DFT results

r2SCAN+rVV10 gives a bismuth substitutional on indium (Bi(In)) in inverse perovskite Ti3InN (1 out of 8) (remark: doubtful: the cells may be in different spin or electronic states, so their differences needn't come from the stated change) an energy of substitution of 0.87 eV. SevenNet-0 (machine-learned potential) predicts that ordered In0.25Al0.75As0.25Sb0.75 [No. 160] has a volume per atom of 30.1 Å³/atom. r2SCAN predicts that Cm3P2S [No. 71] has a computed Eg of 0.00 eV. r2SCAN+rVV10 predicts that C12H12Cl2N4O4Pd [Cc] has a palladium 4d occupation number per atom of 8.8, a mean energy of the filled palladium 4d states measured from the valence band edge of -1.34 eV, a carbon 2p occupation number per atom of 2.7, a mean energy of the filled carbon 2p states measured from the valence band edge of -4.69 eV, an oxygen 2p occupation number per atom of 4.4 and a mean energy of the filled oxygen 2p states measured from the valence band edge of -3.44 eV.